Computed values

With r2SCAN meta-GGA, we obtain for V2Rh3Pt3 in P-6m2 a reflectance (450 nm) of 71 %, a reflectance (550 nm) of 71 %, a reflectance (633 nm) of 68 % and a reflectance (650 nm) of 67 %. Calculations on Sb2OSe2 in C2/m with r2SCAN+rVV10 yield a lattice thermal conductivity along a at 300 K by the Boltzmann equation in r2SCAN of 0.90 W/(m K), a lattice thermal conductivity along b at 300 K by the Boltzmann equation in r2SCAN of 4.56 W/(m K), a lattice thermal conductivity along c at 300 K by the Boltzmann equation in r2SCAN of 1.04 W/(m K), a free path beyond which half of the heat is carried at 300 K by the Boltzmann equation in r2SCAN of 14.4 nm, a mean lattice thermal conductivity with one isotope of each element at 300 K by the Boltzmann equation in r2SCAN of 2.16 W/(m K) and a share of the heat-carrying phonons' scattering that is by four-phonon collisions at 300 K by the Boltzmann equation in r2SCAN of 11.9 %. With HSE06 hybrid DFT, we obtain for Zn on Ga's site in GaF3 in R-3c (remark: further charges may be stable) a transition level above valence band (0/-1) of 1.87 eV and a transition level below conduction band (0/-1) of 5.88 eV. With r2SCAN meta-GGA, we obtain for RuCo2PdNi4 in Pmmm (remark: doubtful: it includes the strain energy of another functional's geometry) a formation energy of 0.06 eV per atom. Calculations on the ZnTe(100) (F-43m)/CdS(100) (F-43m) interface, fit 2 with r2SCAN+rVV10 with HSE06 band edges yield a valence offset (film less substrate) of 1.35 eV. With HSE06 hybrid DFT, we obtain for ZrV2C2 in R-3m (cell parameters taken from TaV2C2) a lowest optical phonon at the zone centre (negative if imaginary) of 144.5 cm⁻¹. Calculations on a missing sulfur atom in Be2SeS in I-42d (at the defect's most favorable μ limit) with r2SCAN with HSE06 band edges (remark: further charges may be stable) yield a formation energy with Fermi level in mid gap of 2.85 eV. With HSE06 hybrid DFT, we obtain for a sulfur atom occupying an oxygen site in In–Ga–Zn–O glass (14.3 at.% In, 14.3 at.% Ga, 14.3 at.% Zn and 57.1 at.% O) (site-averaged) (remark: this method failed its lab check; a learned potential made the glass) a transition level above valence band (+2/+1) of 2.37 eV, a transition level below conduction band (+2/+1) of 0.32 eV, a transition level above valence band (+1/0) of 0.74 eV, a transition level below conduction band (+1/0) of 1.95 eV, a transition level above valence band (+2/0) of 1.55 eV and a transition level below conduction band (+2/0) of 1.14 eV. With HSE06 hybrid DFT, we obtain for Zr(HPO3)2 in P-3 a calculated least direct gap of 6.22 eV and a calculated band gap with spin-orbit coupling of 6.22 eV. With r2SCAN meta-GGA, we obtain for Na2S4O6·2H2O in C2 (remark: signs depend on the cell's orientation) an electrons' part of the Pockels coefficient (r43) of 0.18 pm/V, an electrons' part of the Pockels coefficient (r63) of 0.18 pm/V, an electrons' part of the Pockels coefficient (r41) of 0.19 pm/V, an electrons' part of the Pockels coefficient (r12) of 0.08 pm/V, an electrons' part of the Pockels coefficient (r32) of 0.18 pm/V and an electrons' part of the Pockels coefficient (r61) of 0.07 pm/V. With r2SCAN with spin–orbit coupling, we obtain for Na2Cu2MnSe4 in C2/m an orbital moments (spins along b, Cu) of -0.001 μB. Calculations on Ac(CN2)Cl in P21/m with HSE06 hybrid DFT yield a calculated band gap of 5.05 eV. Calculations on the (110) surface of alpha-lithium magnesium nitride in F-43m (slab thickness = 7.0 Å) with WC yield a surface electron affinity of 2.44 eV. Calculations on a nickel atom occupying an aluminum lattice site in Al2SbAs in I-42d with r2SCAN+rVV10 with HSE06 band edges yield a zero phonon line (electron capture at charge 0) of 1.19 eV, a relaxation energy (electron capture at charge 0) of 0.14 eV, a mean phonon energy (electron capture at charge 0) of 28 meV, a lower bound on the Huang Rhys factor (electron capture at charge 0) of 5.2, a classical barrier to nonradiative capture (electron capture at charge 0) of 1.91 eV and an emission peak if radiative (electron capture at charge 0) of 1.04 eV. With r2SCAN meta-GGA, we obtain for Ba2AcNbO6 in R-3 a formation energy of -3.24 eV per atom. Calculations on ScRuZn in Imma with r2SCAN meta-GGA yield a plasma frequency of 4.24 eV, a rms Fermi velocity of 3.94 ×10⁵ m/s, a resistivity times mean free path of 11.7 ×10⁻¹⁶ Ω m², a lowest plasma frequency of 4.13 eV, a highest plasma frequency of 4.34 eV and a resistivity times mean free path along best axis of 10.6 ×10⁻¹⁶ Ω m².